InN (indium nitride) (space group P-6m2) was studied in PBE+D3(BJ), where its unit-cell volume (Z = 1) equals 26.84 Å³.

Within rev-vdW-DF2, ZrTe2 (zirconium ditelluride) (space group P-3m1) is found to have a volume of the conventional unit cell (3 atoms) of 89.70 Å³ and a volume per atom of 29.90 Å³.

Cs2AgYBr4Cl2 (space group I4/mmm) was studied in r2SCAN+rVV10, where its cell volume V equals 663.6 Å³, its number of atoms in the cell equals 20 and its volume per atom equals 33.18 Å³.

Ag2LiSbSe4 (space group I-42m) was studied in r2SCAN, where its volume of the conventional unit cell equals 436.1 Å³ and its number of formula units Z equals 2.